First-principles data

cubic Mg2OsH6 (Fm-3m) by r²SCAN (remark: has imaginary modes) → phonon ω_min (imaginary modes negative) -116 cm-1, highest lattice vibrational frequency 2152 cm-1
Bi3TaO7 (P-1) by r²SCAN (remark: has imaginary modes) → phonon ω_min (imaginary modes negative) -10 cm-1, highest lattice vibrational frequency 835 cm-1